DFT results

CaAgP (P-62m) by r2SCAN+rVV10 => unit cell volume 176.7 Å³, number of formula units Z 3
Ca3Cu2Al7 (C2/m) by DFT-PBEsol (remark: doubtful: it relaxed to a cell whose proportions differ from the given one's by over 8%) => cell volume (Z = 2) 451.2 Å³
CrMoO6 (P4212) by DFT-PBEsol => unit cell volume 216.1 Å³, number of atoms in the cell 16
SrTeF6 (C2/m) by SevenNet-0 (machine-learned potential) => unit cell volume 341.2 Å³, number of atoms in the cell 16
RhPt3B (Immm) by DFT (r2SCAN) => conventional cell volume 274.6 Å³, number of formula units Z 4, volume per atom 13.73 Å³
La2Y2ScAl3O12 (P-4) by DFT-PBEsol => conventional cell volume (Z = 1) 218.8 Å³
CoPtNi2 (P2/m) by EAM (force field) => cell volume V 46.49 Å³, number of atoms in the cell 4
Li2SmTmSe4 (P2/m) by DFT (r2SCAN) => conventional cell volume 186.6 Å³, number of formula units Z 1
Ca(N3)2 (Fddd) by r2SCANh => conventional cell volume (Z = 8) 735.3 Å³, volume per atom 13.13 Å³
Pd9Ni2Se (P4/mmm) by MACE-MPA-0 (machine-learned potential) => conventional cell volume 178.3 Å³, number of atoms in the cell 12
LiSbO3 (Pnna) by hybrid DFT (HSE06) => unit-cell volume 216.2 Å³, number of atoms in the cell 20, volume per atom 10.81 Å³
B2 WMo by DFT (r2SCAN) => cell volume V 31.64 Å³, number of formula units Z 1
SiGe (P1) by SevenNet-0 (machine-learned potential) (remark: doubtful) => cell volume V 164.1 Å³, number of formula units Z 4
IrBr3 (R-3) by r2SCAN+D4 => conventional cell volume (hexagonal axes, 24 atoms) 636.0 Å³
BiAl(BO3)2 (C2) by DFT (r2SCAN) => cell volume 269.6 Å³, number of atoms in the cell 20
Tl2Ba2S3 (C2/m) by r2SCAN+rVV10 => unit cell volume 425.3 Å³, number of atoms in the cell 14, volume per atom 30.38 Å³
Zr2TiC3 (P-3m1) by DFT-PBE => unit cell volume 72.74 Å³, number of formula units Z 1
LaRuIn2 (Cmcm) by DFT (r2SCAN) => unit cell volume (16 atoms) 371.7 Å³
CoAl2 (Cmcm) by r2SCAN+SOC => unit-cell volume (Z = 4) 151.7 Å³
Sr2TcO4 (I4/mmm) by DFT (r2SCAN) => unit cell volume 195.3 Å³, number of atoms in the cell 14, volume per atom 13.95 Å³
InPt2Si2 (C2/m) by r2SCAN+rVV10 => unit cell volume (10 atoms) 169.7 Å³, volume per atom 16.97 Å³
Ti6Al3C2N (P6322) by DFT-PBEsol => conventional cell volume (Z = 2) 321.0 Å³
Ge3SiO8 (P2) by PET-OMat-S+D3(BJ) (machine-learned potential) => cell volume 107.6 Å³, number of formula units Z 1
HfZr2Ti2N5 (I4/mmm) by DFT-PBE => volume of the conventional unit cell 223.4 Å³, number of formula units Z 2, volume per atom 11.17 Å³